- Ba2ZrGeO6 [P4/mmm]: DFT-PBEsol cell volume (Z = 1) 133.3 Å³
- GaSnBr5 [Immm]: SevenNet-l3i5 (machine-learned potential) cell volume 494.3 Å³, number of atoms in the cell 14
- antifluorite Na2S: DFT (LDA) cell volume (12 atoms) 260.2 Å³, volume per atom 21.68 Å³
- HfS2 [Pa-3]: DFT-PBE cell volume (Z = 4) 248.5 Å³
- InAl2Sc5N8 [Cmm2]: DFT-PBEsol cell volume 343.5 Å³, number of formula units Z 2
- GaAlNSb [Pc]: DFT-PBE cell volume (16 atoms) 298.0 Å³
- Sr3BaSb4H4 [P1]: DFT-PBEsol cell volume (12 atoms) 301.5 Å³, volume per atom 25.13 Å³
- SnGe4O9 [C2]: DFT-PBEsol cell volume (28 atoms) 356.5 Å³
- Rb4TeSSe4 [Cm]: DFT-HSE06 cell volume (20 atoms) 718.5 Å³
- K2H6C3(HCO3)2 [C2/c]: r²SCAN+rVV10 cell volume 872.8 Å³, number of atoms in the cell 84, volume per atom 10.39 Å³
- Co12Mo2WTi [P-6m2]: EAM (force field) cell volume 196.2 Å³, number of formula units Z 1
- Hf4YN6 [Cmcm]: DFT-r2SCAN cell volume 545.6 Å³, number of atoms in the cell 44, volume per atom 12.40 Å³
- C6H16O4P2 [P-1]: rVV10 cell volume (28 atoms) 245.1 Å³
- wurtzite ZnSe [P63mc]: r²SCAN+D3(BJ) cell volume 88.83 Å³, number of formula units Z 2
- Bi2Se2Te [Immm]: DFT-HSE06 cell volume (Z = 2) 345.4 Å³
- spinel Ti2CuS4: DFT (LDA) cell volume (56 atoms) 937.2 Å³
- Na3LiMo6Se8 [P-1]: DFT-r2SCAN cell volume (18 atoms) 364.0 Å³
- NbLa3S5 [P2_1/m]: r²SCAN+rVV10 cell volume 1744 Å³, number of formula units Z 8, volume per atom 24.22 Å³
- Pt4Ge3Si3 [P-6m2]: PET-OMAD-S (machine-learned potential) cell volume 166.7 Å³, number of atoms in the cell 10
- CaBa5 [P-62m]: r²SCAN+SOC cell volume (6 atoms) 368.3 Å³
- Sr2Ba2N2FBr [P2/m]: SevenNet-0+D3(BJ) (machine-learned potential) cell volume 385.3 Å³, number of atoms in the cell 16
- NaTl-type LiZn [Fd-3m]: DFT-r2SCAN cell volume (Z = 8) 227.2 Å³
- monoclinic Ga2Se3: DFT-r2SCAN cell volume (20 atoms) 502.9 Å³
- WMoSi3C5 [Cm]: DFT-PBEsol cell volume 227.6 Å³, number of atoms in the cell 20